Calculated properties

We ran r2SCAN meta-GGA on MnCr2Se2S2 [F-43m] and found that its bulk modulus K is 79 GPa.